{"formula": "Ni4YB", "sg": "No. 191", "case": "non-spin-polarized", "xc": "r2SCAN", "formation enthalpy [eV/atom]": -0.46}
{"formula": "Pt9FeW2", "sg": "No. 123", "xc": "PET-OMat-S (machine-learned potential)", "C44 [GPa]": 112.1, "Voigt-Reuss-Hill Poisson ratio ν_VRH": 0.337, "vL (polycrystal) [km s⁻¹]": 4.259, "aggregate shear-wave velocity VS [km s⁻¹]": 2.113, "Debye temperature from elastic wave velocities [K]": 283.9}
{"formula": "CaI2 on GaS", "xc": "HSE06 with r2SCAN's spin-orbit shift", "calculated bandgap of GaS [eV]": 3.30, "calculated bandgap of CaI2 [eV]": 4.65}
{"formula": "GaIn3N4", "sg": "No. 8", "xc": "r2SCAN", "frequency of the strongest IR mode [cm^-1]": 466, "IR intensity of the most intense mode [km/mol]": 2652, "ΣI_IR [km/mol]": 7911, "highest infrared-active longitudinal optical mode frequency [cm^-1]": 636}
{"formula": "InGaSeTe", "sg": "P63mc", "xc": "PET-MAD-S 1.6+D3(BJ) (machine-learned potential)", "polycrystalline shear modulus in the Voigt-Reuss-Hill approximation [GPa]": 15.83, "Young's modulus (Voigt–Reuss–Hill average) [GPa]": 39.71, "C11 [GPa]": 70.69, "C12 [GPa]": 20.49, "C13 [GPa]": 10.47, "C33 [GPa]": 35.24}
{"formula": "RbAlBr4", "sg": "Pnma", "xc": "r2SCAN+rVV10 shifted to the HSE06 gap", "direct absorption onset at α = 1 μm⁻¹ [eV]": 5.79, "calculated energy difference ΔE (absorption onset minus band gap) [eV]": 0.27, "direct absorption onset at α = 10 μm⁻¹ [eV]": 6.44, "absorption coefficient at 589 nm from direct transitions [per μm]": 0.00, "photovoltaic efficiency limit of a 0.5 μm film from direct optical transitions [%]": 0.0}
{"formula": "RhNiSrAs2", "sg": "No. 129", "xc": "r2SCAN", "volume-normalised absorption cross-section of a small spherical particle in water over 400–700 nm [μm²/μm³]": 23, "volume-normalised absorption cross-section of a small spherical particle in water over 700–1350 nm [μm²/μm³]": 6.4}
{"formula": "La3NpO8", "sg": "Cmcm", "xc": "r2SCAN", "energy separation between the two lowest conduction bands [eV]": 0.00, "effective hole mass [m_e]": 3.1, "hole DOS effective mass [m_e]": 4.5, "hole effective density of states (Nv) at 300 K [cm⁻³]": 2.4e+20, "energy separation between the two highest valence bands [eV]": 0.00}
{"formula": "Ga4RhSr", "sg": "No. 51", "xc": "r2SCAN", "volume-normalised absorption cross-section of a small spherical particle in water over 400–700 nm [μm²/μm³]": 13, "volume-normalised absorption cross-section of a small spherical particle in water over 700–1350 nm [μm²/μm³]": 4.2}
{"formula": "PdRb2H4", "sg": "No. 136", "xc": "r2SCAN", "average frequency weighted by the Rb partial VDOS [cm^-1]": 67, "average frequency weighted by the Pd partial VDOS [cm^-1]": 107, "average frequency weighted by the H partial VDOS [cm^-1]": 996}
{"formula": "V4GeSiN2", "sg": "No. 187", "xc": "r2SCAN", "hyperbolic bandwidth [eV]": 0.00, "mean imaginary dielectric constant ε₂ due to interband transitions at wavelengths of 800 to 2500 nm": 56}
{"formula": "PuBiCaO6", "sg": "No. 163", "xc": "r2SCAN", "electron mass m* in the basal (ab) plane [m_e]": 13}
{"formula": "Sc3FeAl3Si2", "sg": "P-62m", "xc": "r2SCAN+SOC", "Sc orbital magnetic moment (spin quantization axis along a) [μ_B]": -0.001}
{"formula": "AgGaTe2 (silver gallium telluride)", "sg": "No. 122", "case": "neutral Ag vacancy (V(Ag)), silver chemical potential at its upper limit", "xc": "r2SCAN", "defect formation enthalpy ΔHf [eV]": 0.47}
{"formula": "LiInP", "sg": "P-3m1", "case": "(0001) surface", "xc": "r2SCAN", "VBM depth below vacuum [eV]": 3.38}
{"formula": "amorphous germanium-silicon-antimony-tellurium (5 at.% Ge, 20 at.% Si, 45 at.% Sb and 30 at.% Te)", "xc": "r2SCAN with HSE06's shift", "remark": "a learned potential made the glass; this method failed a lab check: Tauc gap, between like materials", "calculated Tauc gap energy ET [eV]": 0.534}
{"formula": "ordered Hf0.8Zr0.2C", "sg": "No. 87", "xc": "r2SCAN", "lightness (L*)": 71, "CIELAB a*": 1, "colour coordinate b*": 4, "CIELAB chroma": 4}
{"formula": "TiBa3S5", "sg": "No. 140", "case": "substitutional P impurity at the S site (P(S)), 16l Wyckoff site, x = 0.15, y = 0.65, z = 0.35, chemical potential limit most favouring the defect", "xc": "r2SCAN+rVV10 with HSE06 band edges", "formation energy with the Fermi level at midgap [eV]": 1.36}
{"formula": "film of SiO2 (101) (I-42d) on trigonal CaCd2Sb2 (10-11)", "xc": "r2SCAN+rVV10", "separation work [J/m^2]": 0.58, "shortest distance across the interface [Å]": 2.22, "interface dipole potential [eV]": 0.94}
{"formula": "PdMgY", "sg": "No. 189", "xc": "r2SCAN", "interband ε2 at 3 eV": 8.2, "interband ε2 at 5 eV": 4.9}
{"formula": "ordered MgHf0.5Zr4.5", "sg": "No. 123", "xc": "r2SCAN", "avg. Bader vol. (Mg) [Å3]": 6.9, "avg. Bader vol. (Hf) [Å3]": 25.1, "avg. Bader vol. (Zr) [Å3]": 26.0}
{"formula": "V5Al", "sg": "C2/m", "xc": "HSE06", "bulk modulus [GPa]": 187}
{"formula": "Mn4ZnF10", "sg": "No. 166", "xc": "r2SCAN+U", "shear modulus [GPa]": 33.5, "E-modulus [GPa]": 92.0, "Poisson's ratio ν": 0.37, "density ρ [g cm⁻³]": 4.66, "hydrostatic bulk modulus [GPa]": 119, "universal anisotropic index": 4.3}
{"formula": "KSr2AcSe4", "sg": "P2/m", "xc": "r2SCAN+rVV10", "n-type DOS effective mass [m_e]": 0.67, "conduction-band effective DOS at 300 K [cm⁻³]": 1.4e+19, "energy separation between the two lowest conduction bands [eV]": 1.42, "effective hole mass [m_e]": 1.1, "hole DOS effective mass [m_e]": 1.4, "hole effective density of states (Nv) at 300 K [cm⁻³]": 4.2e+19}